DFT results

Calculations on ordered Mg1.5Zn0.5Pt3Si (R3m) with rev-vdW-DF2 (remark: doubtful: it includes the strain energy of another functional's geometry) yield an E_form of -0.65 eV atom⁻¹.
With hybrid DFT (HSE06), we obtain for BaCdH2O2At2 (Cm) a calculated min. direct gap of 2.966 eV.
Calculations on Ni3Si on Si(111), with segregated P with DFT (r2SCAN) yield a specific interface energy γi of 0.47 J/m².
With r²SCAN shifted to the HSE06 gap, we obtain for CrGa3 (P42/mnm) a RI (long-wavelength limit) of 4.93, a high-frequency dielectric constant ε∞ of 24.3, a real part of the complex refractive index at 589 nm of 4.24, a Δn(λ → ∞) of 0.145, a birefringence at 589 nm of 0.896 and an energy at which direct absorption first reaches 1 per micrometre of 1.06 eV.